According to r2SCAN meta-GGA, AlZr$_3$S (space group Cmcm, orthorhombic) has an elastic stiffness C11 of 163 GPa, an elastic stiffness C12 of 123 GPa, an elastic stiffness C13 of 80.0 GPa, an elastic stiffness C22 of 151 GPa, an elastic stiffness C23 of 74.8 GPa and an elastic stiffness C33 of 240 GPa. According to r2SCAN+rVV10, ordered Sn$_{0.5}$Ge$_{0.5}$Te (space group R$\bar{3}$m, rhombohedral) has an elastic stiffness C11 of 98.7 GPa, an elastic stiffness C12 of 16.6 GPa, an elastic stiffness C13 of 34.5 GPa, an elastic stiffness C33 of 82.2 GPa, an elastic stiffness C44 of 58.4 GPa and an elastic stiffness C14 of 24.5 GPa. At the r2SCAN+rVV10 level, C$_{10}$H$_{14}$Cl$_2$CoN$_2$O$_2$ (space group P$\bar{1}$, triclinic) shows an elastic stiffness C44 of 5.9 GPa, an elastic stiffness C55 of 9.0 GPa, an elastic stiffness C66 of 7.2 GPa, an elastic stiffness C14 of 1.0 GPa, an elastic stiffness C15 of -2.8 GPa and an elastic stiffness C16 of 0.4 GPa. At the r2SCAN meta-GGA level, Zn$_2$SiO$_4$ (space group Pnma, orthorhombic) (remark: elastically unstable) shows an elastic stiffness C44 of 42.7 GPa, an elastic stiffness C55 of 53.1 GPa and an elastic stiffness C66 of -4.9 GPa. At the r2SCAN meta-GGA level, Au5Zn4Al (space group P4/mmm) shows an elastic stiffness C11 of 143 GPa, an elastic stiffness C12 of 134 GPa, an elastic stiffness C13 of 133 GPa, an elastic stiffness C33 of 148 GPa, an elastic stiffness C44 of 51.4 GPa and an elastic stiffness C66 of 51.2 GPa. According to r2SCAN meta-GGA, Sr2CuO3 (space group Immm) has an elastic stiffness C44 of 78.8 GPa, an elastic stiffness C55 of 45.5 GPa and an elastic stiffness C66 of 51.6 GPa. At the r2SCAN meta-GGA level, KVO$_6$HP (space group Pbca, orthorhombic) shows an elastic stiffness C44 of 12.6 GPa, an elastic stiffness C55 of 12.6 GPa and an elastic stiffness C66 of 12.9 GPa. According to r2SCAN meta-GGA, CoFeZr$_4$P$_2$ (space group Pm, monoclinic) has an elastic stiffness C46 of 8.8 GPa. At the r2SCAN+U+rVV10 level, Ni$_2$Se$_2$O$_7$ (space group Cm, monoclinic) (remark: elastically unstable) shows an elastic stiffness C44 of -6.7 GPa, an elastic stiffness C55 of 18.4 GPa, an elastic stiffness C66 of 18.2 GPa, an elastic stiffness C15 of 1.1 GPa, an elastic stiffness C25 of -13.9 GPa and an elastic stiffness C35 of -1.8 GPa. At the r2SCAN meta-GGA level, Sn$_3$PtPd$_2$La$_3$ (space group P$\bar{6}$2m, hexagonal) shows an elastic stiffness C11 of 143 GPa, an elastic stiffness C12 of 53.3 GPa, an elastic stiffness C13 of 72.6 GPa, an elastic stiffness C33 of 153 GPa and an elastic stiffness C44 of 49.0 GPa. At the r2SCAN meta-GGA level, TeSeO$_4$ (space group Cc, monoclinic) shows an elastic stiffness C46 of -6.4 GPa. At the r2SCAN meta-GGA level, PdCoV$_2$ (space group P4/mmm, tetragonal) shows an elastic stiffness C11 of 298 GPa, an elastic stiffness C12 of 59.6 GPa, an elastic stiffness C13 of 135 GPa, an elastic stiffness C33 of 314 GPa, an elastic stiffness C44 of 111 GPa and an elastic stiffness C66 of 35.7 GPa. At the r2SCAN+rVV10 level, MgHgSe2 (space group Cm) shows an elastic stiffness C46 of 5.3 GPa. According to r2SCAN+rVV10, Ba2InBiO (space group P21/m) has an elastic stiffness C46 of 2.4 GPa. At the r2SCAN meta-GGA level, Ba2Ru7O18 (space group P-1) shows an elastic stiffness C44 of 88.1 GPa, an elastic stiffness C55 of 65.0 GPa, an elastic stiffness C66 of 73.8 GPa, an elastic stiffness C14 of 9.5 GPa, an elastic stiffness C15 of -22.0 GPa and an elastic stiffness C16 of -1.8 GPa. At the r2SCAN meta-GGA level, BaAuZnGe2 (space group I-4m2) shows an elastic stiffness C11 of 109 GPa, an elastic stiffness C13 of 49.7 GPa, an elastic stiffness C33 of 103 GPa and an elastic stiffness C66 of 28.5 GPa. According to r2SCAN meta-GGA, Ca2Rh3As (space group R-3m) has an elastic stiffness C11 of 211 GPa, an elastic stiffness C12 of 75.8 GPa, an elastic stiffness C13 of 86.0 GPa, an elastic stiffness C33 of 223 GPa, an elastic stiffness C44 of 34.6 GPa and an elastic stiffness C14 of 6.5 GPa. According to r2SCAN meta-GGA, Sn$_7$Cu$_2$Sr$_6$ (space group C2/m, monoclinic) has an elastic stiffness C46 of -6.4 GPa. According to r2SCAN meta-GGA, Ni4Zn3In (space group R-3m) (remark: elastically unstable) has an elastic stiffness C11 of 258 GPa, an elastic stiffness C12 of 121 GPa, an elastic stiffness C13 of 104 GPa, an elastic stiffness C33 of 241 GPa, an elastic stiffness C44 of 33.5 GPa and an elastic stiffness C14 of -51.3 GPa. According to r2SCAN meta-GGA, AlMg$_{11}$Sr (space group C2/m, monoclinic) has an elastic stiffness C44 of 37.3 GPa, an elastic stiffness C55 of 26.9 GPa, an elastic stiffness C66 of 24.7 GPa, an elastic stiffness C15 of -0.3 GPa, an elastic stiffness C25 of -3.1 GPa and an elastic stiffness C35 of 0.7 GPa. At the r2SCAN meta-GGA level, Sc$_6$CO$_2$N$_3$ (space group C2/m, monoclinic) shows an elastic stiffness C11 of 404 GPa, an elastic stiffness C12 of 96.5 GPa, an elastic stiffness C13 of 91.0 GPa, an elastic stiffness C22 of 407 GPa, an elastic stiffness C23 of 92.4 GPa and an elastic stiffness C33 of 410 GPa. At the r2SCAN+U level, V$_2$TiO$_6$ (space group Cm, monoclinic) shows an elastic stiffness C44 of 80.3 GPa, an elastic stiffness C55 of 95.6 GPa, an elastic stiffness C66 of 52.4 GPa, an elastic stiffness C15 of -31.5 GPa, an elastic stiffness C25 of -36.8 GPa and an elastic stiffness C35 of -53.3 GPa. According to r2SCAN meta-GGA, MoNb$_8$ (space group I4/mmm, tetragonal) has an elastic stiffness C11 of 264 GPa, an elastic stiffness C12 of 138 GPa, an elastic stiffness C13 of 143 GPa, an elastic stiffness C33 of 261 GPa, an elastic stiffness C44 of 2.6 GPa and an elastic stiffness C66 of 7.5 GPa. According to r2SCAN+U, FeCs$_4$O$_4$ (space group P2$_1$/c, monoclinic) has an elastic stiffness C46 of 2.9 GPa.